Calculated properties

Q: What does r2SCAN give for Cr4Mn5Al [P4/mmm]?
A: The shear modulus is 59.3 GPa, the Young's modulus is 144 GPa, the Poisson ratio is 0.21, the density is 5.96 g/cm³, the hydrostatic bulk modulus is 83.5 GPa and the universal anisotropy index is 2.7.

Q: What does r2SCAN give for alpha-LiSiON?
A: The shear modulus is 90 GPa and the Young's modulus is 213 GPa.

Q: What does r2SCAN+rVV10 give for Ba3HgTl [Cmcm]?
A: The shear modulus is 10 GPa and the Young's modulus is 26 GPa.

Task: estimate the r2SCAN result for SrNF [C2/m].
Answer: shear modulus 35.4 GPa, Young's modulus 90.8 GPa, Poisson ratio 0.28, density 4.21 g/cm³, hydrostatic bulk modulus 69.2 GPa and universal anisotropy index 0.32

Q: What does r2SCAN give for YPt7Si2 [I4/mmm]?
A: The shear modulus is 71.0 GPa, the Young's modulus is 191 GPa, the Poisson ratio is 0.35, the density is 15.5 g/cm³, the hydrostatic bulk modulus is 208 GPa and the universal anisotropy index is 0.73.

Task: estimate the r2SCAN result for BaSr8La3O12 [P4/mmm].
Answer: shear modulus 59 GPa and Young's modulus 148 GPa

Task: estimate the r2SCAN result for Ba3Si(BF4)4F6 [P1].
Answer: shear modulus 16 GPa and Young's modulus 43 GPa

Task: estimate the r2SCAN result for Fe7Co2 [P-3m1].
Answer: shear modulus 99 GPa and Young's modulus 255 GPa